Calculated properties

We ran r2SCAN meta-GGA on Ti3MoPt (Cmcm) and found that its bare intraband plasma frequency ħω_p is 3.24 eV, its smallest principal value of unscreened ħω_p is 1.78 eV, its ħω of the lowest plasmon is 14.01 eV, its total solar absorptance of an opaque surface is 37 %, its T_lum (film thickness 10 nm) is 12 % and its bandwidth of hyperbolic dispersion is 0.00 eV.

When NiRuIrPt (P4mm) is calculated with r2SCAN meta-GGA, the bare intraband plasma frequency ħω_p is 6.35 eV, the smallest principal value of unscreened ħω_p is 5.26 eV, the localised surface plasmon Q factor (−ε1/ε2) for 633 nm light is 0.76, the total solar absorptance of an opaque surface is 22 %, the T_lum (film thickness 10 nm) is 10 % and the bandwidth of hyperbolic dispersion is 0.00 eV.

When ScCu4Au (F-43m, no. 216) is calculated with r2SCAN meta-GGA, the bare intraband plasma frequency ħω_p is 4.06 eV, the ħω of the lowest plasmon is 10.71 eV, the localised surface plasmon Q factor (−ε1/ε2) for 633 nm light is 0.11, the total solar absorptance of an opaque surface is 39 %, the T_lum (film thickness 10 nm) is 23 % and the average interband dielectric loss factor ε″ over the 800–2500 nm band is 33.

We ran r2SCAN meta-GGA on Ba2Ga3Al (Cm, no. 8) and found that its bare intraband plasma frequency ħω_p is 2.12 eV, its smallest principal value of unscreened ħω_p is 1.62 eV, its ħω of the lowest plasmon is 11.48 eV, its total solar absorptance of an opaque surface is 43 %, its T_lum (film thickness 10 nm) is 15 % and its bandwidth of hyperbolic dispersion is 0.00 eV.

When Y2MgAg3 (P-3m1, no. 164) is calculated with r2SCAN meta-GGA, the bare intraband plasma frequency ħω_p is 3.61 eV, the smallest principal value of unscreened ħω_p is 3.47 eV, the ħω of the lowest plasmon is 11.47 eV, the localised surface plasmon Q factor (−ε1/ε2) for 633 nm light is 0.71, the total solar absorptance of an opaque surface is 35 % and the T_lum (film thickness 10 nm) is 49 %.

We ran r2SCAN meta-GGA on Cu2AuGe4 (C2/m) and found that its bare intraband plasma frequency ħω_p is 7.60 eV, its smallest principal value of unscreened ħω_p is 7.07 eV, its ħω of the lowest plasmon is 16.33 eV, its localised surface plasmon Q factor (−ε1/ε2) for 633 nm light is 0.71, its total solar absorptance of an opaque surface is 22 % and its T_lum (film thickness 10 nm) is 14 %.

When YAg2SnS4 (I-4m2, no. 119) is calculated with r2SCAN meta-GGA, the bare intraband plasma frequency ħω_p is 3.38 eV, the smallest principal value of unscreened ħω_p is 1.63 eV, the ħω of the lowest plasmon is 1.34 eV, the threshold photon energy ħω_ib for interband absorption is 0.62 eV, the optical transparency window width ΔE above the plasmon is 0.00 eV and the total solar absorptance of an opaque surface is 68 %.

We ran r2SCAN meta-GGA on Ni2SbTe (P-6m2, no. 187) and found that its bare intraband plasma frequency ħω_p is 5.42 eV, its smallest principal value of unscreened ħω_p is 5.15 eV, its ħω of the lowest plasmon is 18.51 eV, its localised surface plasmon Q factor (−ε1/ε2) for 633 nm light is 0.51, its total solar absorptance of an opaque surface is 34 % and its T_lum (film thickness 10 nm) is 33 %.

When Cu3Al (Pm-3n, no. 223) is calculated with r2SCAN meta-GGA, the bare intraband plasma frequency ħω_p is 5.83 eV, the ħω of the lowest plasmon is 17.89 eV, the total solar absorptance of an opaque surface is 36 %, the T_lum (film thickness 10 nm) is 11 % and the average interband dielectric loss factor ε″ over the 800–2500 nm band is 26.

When HfCo2Ir (P4/mmm, no. 123) is calculated with r2SCAN meta-GGA, the bare intraband plasma frequency ħω_p is 3.39 eV, the smallest principal value of unscreened ħω_p is 1.84 eV, the ħω of the lowest plasmon is 16.36 eV, the total solar absorptance of an opaque surface is 43 %, the T_lum (film thickness 10 nm) is 13 % and the bandwidth of hyperbolic dispersion is 0.00 eV.

When Ca2PdSi (Amm2, no. 38) is calculated with r2SCAN meta-GGA, the bare intraband plasma frequency ħω_p is 3.85 eV, the smallest principal value of unscreened ħω_p is 2.10 eV, the ħω of the lowest plasmon is 11.88 eV, the localised surface plasmon Q factor (−ε1/ε2) for 633 nm light is 0.14 and the total solar absorptance of an opaque surface is 49 %.

When Zr3AgO (Cmcm, no. 63) is calculated with r2SCAN meta-GGA, the bare intraband plasma frequency ħω_p is 2.70 eV, the smallest principal value of unscreened ħω_p is 1.84 eV, the ħω of the lowest plasmon is 14.18 eV, the total solar absorptance of an opaque surface is 44 %, the T_lum (film thickness 10 nm) is 20 % and the bandwidth of hyperbolic dispersion is 0.00 eV.

We ran r2SCAN meta-GGA on La2Ni4Ge3Si (P-4m2, no. 115) and found that its bare intraband plasma frequency ħω_p is 4.24 eV, its smallest principal value of unscreened ħω_p is 3.03 eV, its ħω of the lowest plasmon is 15.34 eV, its total solar absorptance of an opaque surface is 44 %, its T_lum (film thickness 10 nm) is 34 % and its bandwidth of hyperbolic dispersion is 0.00 eV.

We ran r2SCAN meta-GGA on Sr2YPd4Ga3 (P-4m2, no. 115) and found that its bare intraband plasma frequency ħω_p is 3.59 eV, its smallest principal value of unscreened ħω_p is 2.27 eV, its ħω of the lowest plasmon is 12.02 eV, its localised surface plasmon Q factor (−ε1/ε2) for 633 nm light is 0.68, its total solar absorptance of an opaque surface is 39 % and its T_lum (film thickness 10 nm) is 37 %.

When Hf3AlO (Cmcm, no. 63) is calculated with r2SCAN meta-GGA, the bare intraband plasma frequency ħω_p is 3.72 eV, the smallest principal value of unscreened ħω_p is 2.34 eV, the ħω of the lowest plasmon is 17.35 eV, the total solar absorptance of an opaque surface is 46 %, the T_lum (film thickness 10 nm) is 28 % and the bandwidth of hyperbolic dispersion is 0.00 eV.

We ran r2SCAN meta-GGA on Y2Mg3Ni2 (C2/m, no. 12) and found that its bare intraband plasma frequency ħω_p is 3.99 eV, its smallest principal value of unscreened ħω_p is 3.36 eV, its ħω of the lowest plasmon is 12.18 eV, its localised surface plasmon Q factor (−ε1/ε2) for 633 nm light is 0.52, its total solar absorptance of an opaque surface is 35 % and its T_lum (film thickness 10 nm) is 30 %.

We ran r2SCAN meta-GGA on Ti3SnH (Pm-3m, no. 221) and found that its bare intraband plasma frequency ħω_p is 2.14 eV, its total solar absorptance of an opaque surface is 45 %, its T_lum (film thickness 10 nm) is 24 % and its average interband dielectric loss factor ε″ over the 800–2500 nm band is 38.

When Rh2ZrSn (I4/mmm, no. 139) is calculated with r2SCAN meta-GGA, the bare intraband plasma frequency ħω_p is 2.85 eV, the smallest principal value of unscreened ħω_p is 2.01 eV, the ħω of the lowest plasmon is 14.33 eV, the total solar absorptance of an opaque surface is 49 %, the T_lum (film thickness 10 nm) is 16 % and the bandwidth of hyperbolic dispersion is 0.02 eV.

We ran r2SCAN meta-GGA on Ca3Zn4Ga2 (C2/m, no. 12) and found that its bare intraband plasma frequency ħω_p is 3.96 eV, its smallest principal value of unscreened ħω_p is 3.30 eV, its ħω of the lowest plasmon is 11.63 eV, its localised surface plasmon Q factor (−ε1/ε2) for 633 nm light is 0.49, its total solar absorptance of an opaque surface is 36 % and its T_lum (film thickness 10 nm) is 28 %.

When Sc2GaAl3 (Fmmm, no. 69) is calculated with r2SCAN meta-GGA, the bare intraband plasma frequency ħω_p is 4.33 eV, the smallest principal value of unscreened ħω_p is 3.69 eV, the ħω of the lowest plasmon is 15.04 eV, the localised surface plasmon Q factor (−ε1/ε2) for 633 nm light is 0.01, the total solar absorptance of an opaque surface is 43 % and the T_lum (film thickness 10 nm) is 24 %.

We ran r2SCAN meta-GGA on CaAu (Pnma) and found that its bare intraband plasma frequency ħω_p is 4.15 eV, its smallest principal value of unscreened ħω_p is 3.47 eV, its ħω of the lowest plasmon is 7.96 eV, its localised surface plasmon Q factor (−ε1/ε2) for 633 nm light is 1.1, its total solar absorptance of an opaque surface is 37 % and its T_lum (film thickness 10 nm) is 52 %.

We ran r2SCAN meta-GGA on HfZrTiZn (P4mm, no. 99) and found that its bare intraband plasma frequency ħω_p is 3.70 eV, its smallest principal value of unscreened ħω_p is 2.76 eV, its ħω of the lowest plasmon is 15.82 eV, its localised surface plasmon Q factor (−ε1/ε2) for 633 nm light is 0.46, its total solar absorptance of an opaque surface is 40 % and its T_lum (film thickness 10 nm) is 29 %.

When V5Cr (Cmmm, no. 65) is calculated with r2SCAN meta-GGA, the bare intraband plasma frequency ħω_p is 6.18 eV, the smallest principal value of unscreened ħω_p is 5.48 eV, the ħω of the lowest plasmon is 10.33 eV, the total solar absorptance of an opaque surface is 36 %, the T_lum (film thickness 10 nm) is 17 % and the bandwidth of hyperbolic dispersion is 0.00 eV.

We ran r2SCAN meta-GGA on Ca2BiF2 (I4/mmm, no. 139) and found that its bare intraband plasma frequency ħω_p is 4.89 eV, its smallest principal value of unscreened ħω_p is 0.08 eV, its ħω of the lowest plasmon is 2.64 eV, its optical transparency window width ΔE above the plasmon is 0.73 eV, its localised surface plasmon Q factor (−ε1/ε2) for 633 nm light is 4.1 and its total solar absorptance of an opaque surface is 41 %.